First-principles data

Formula; Symmetry; Theory; Remark; Result
Y2ErLi3Se6; C2/m; r2SCAN shifted to the HSE06 gap; 4f levels left out; "computed absorption onset relative to the band gap 1.17 eV; optical absorption edge at 10 μm⁻¹ (direct transitions only) 3.63 eV; direct optical absorption coefficient α at λ = 589 nm 0.00 per μm; η_max of an ideal 0.5 μm thick solar cell (direct transitions only) 0.7 %"
AuNa2As; Cmcm; r2SCAN shifted to the HSE06 gap; -; "computed absorption onset relative to the band gap 0.24 eV; optical absorption edge at 10 μm⁻¹ (direct transitions only) 1.25 eV; η_max of an ideal 0.5 μm thick solar cell (direct transitions only) 22.9 %"